Calculated properties

When Ni₁₅PdZn₄ [P4/mmm] is calculated with r2SCAN meta-GGA, the states at the Fermi level is 0.82 per eV per atom.
When Pb₂Ti₃O₈ [C2/m] (under biaxial strain of +1.5% in the (010) plane) is calculated with DFT-LDA, the volume is 13.3 Å³/atom.
When Zr4Al3C6 [P63/mmc] is calculated with r2SCAN meta-GGA, the bulk modulus is 209 GPa.
When SmMnSi [P4/nmm] is calculated with r2SCAN meta-GGA, the reflectance (450 nm) is 45 %, the reflectance (550 nm) is 48 %, the reflectance (633 nm) is 50 % and the reflectance (650 nm) is 50 %.
When NaBa₄Bi₃O₁₂ [Im3̄m] is calculated with r2SCAN meta-GGA, the elastic constant (C11) is 205 GPa, the elastic constant (C12) is 52.0 GPa and the elastic constant (C44) is 53.7 GPa.
When GaBi₃Se₃Te₃ [Pm] is calculated with r²SCAN+rVV10, the mean electron effective mass is 0.35 m_e.
We ran band alignment in G0W0 (on r²SCAN's bands) on the (100) surface of rock-salt NaF [Fm-3m] and found that its surface ionisation energy by G0W0 at the most stable face is 10.50 eV and its surface electron affinity by G0W0 is -1.42 eV.
We ran r²SCAN+rVV10 on Pt₃RhO₅ [P4₂/m] (remark: the magnetic order is undecided) and found that its net magnetic moment is 0.00 μB/atom.
We ran r²SCAN+rVV10 on Rb₄GeS₄ [P4₂/nmc] and found that its energy above hull is 19 meV/atom, its cohesive energy is 3.42 eV/atom and its density is 3.15 g/cm³.
We ran r²SCAN+rVV10 on (NH₄)₂Nd₂(CO₃)(C₂O₄)₃·2H₂O [P1̄] and found that its formation energy is -1.44 eV/atom.
When Li₃TiV₂O₆ [P1̄] is calculated with r²SCAN+U, the volume is 9.0 Å³/atom.
When CsRbSiTeSeS [C2/m] is calculated with r²SCAN+rVV10, the quadrupole coupling size (Rb) is 10.7 MHz, the highest NQR line (Rb) is 5.95 MHz, the field gradient Vzz (Si) is -2.69 ×10²¹ V/m², the field gradient's asymmetry (Si) is 0.87, the field gradient Vzz (Te) is 53.1 ×10²¹ V/m² and the field gradient's asymmetry (Te) is 0.10.
We ran r2SCAN meta-GGA on Ba₃CaBi₂O₉(0001) surface [P3̄m1] (top layer half a plane of Ca, then Ba, from the bulk band edges) and found that its surface electron affinity is 3.10 eV.
When Sc₂MgRh₃ [P3̄m1] is calculated with r2SCAN meta-GGA, the nearest neighbours (Sc–Rh) is 2.66 Å and the nearest neighbours (Mg–Rh) is 2.71 Å.
When RbCuMn₂Cl₈ [P3̄] is calculated with r²SCAN+U+rVV10 shifted to the HSE06 gap, the computed onset above band gap is 0.17 eV, the onset of direct absorption at 10 per μm is 1.02 eV, the direct absorption at 589 nm is 13 per μm and the efficiency of an ideal solar cell 0.5 μm thick by direct absorption is 22.8 %.
We ran r²SCAN+U on Rb₂Np₃O₈(TeO₃)₂ [P1̄] and found that its formation energy is -2.38 eV/atom.
When PdTe₅ [P2/m] is calculated with r²SCAN, from the optical spectrum, the plasma energy of the free electrons is 5.31 eV.
We ran r²SCAN+rVV10 on ordered CdTe₀.₂S₀.₈ [R3m] and found that its states at Fermi level with spin-orbit coupling is 0.004 per eV per atom.
We ran r2SCAN meta-GGA on Zr₅S₄ [I4/m] and found that its density of states within about 0.4 eV of the Fermi level is 0.629 states/eV per atom.
When Sr2La6Cu3TiO16 [Cmmm] is calculated with r²SCAN+U, the quadrupole coupling size (Ti) is 34.9 MHz and the highest NQR line (Ti) is 7.47 MHz.
When substitutional cadmium on the aluminum site (Cd(Al)) in Co₂Al₂Si [P3̄m1] (1 of 12 replaced) is calculated with r2SCAN meta-GGA, the density of states within about 0.4 eV of the Fermi level is 0.583 states/eV per atom.
We ran r²SCAN with HSE06 band edges on substitutional bromine on the selenium site (Br(Se)) in Nb₂Pd₃Se₈ [Pbam] (Wyckoff position 4h (0.07, 0.38, 0.5), at the chemical potential limit most favourable to the defect) (remark: further charges may be stable) and found that its formation energy with Fermi level at valence band top (charge +1) is -0.11 eV, its formation energy with Fermi level at valence band top (charge 0) is 0.68 eV and its formation energy with Fermi level at valence band top (charge -1) is 1.86 eV.
We ran r²SCAN+rVV10 on a film of B1 ThSe(100) on tetragonal AgInSe₂(101) and found that its shortest distance across is 2.93 Å and its interface dipole is -1.93 eV.
When FeCu [P4/mmm] is calculated with OFR2, the volume is 11.5 Å³/atom.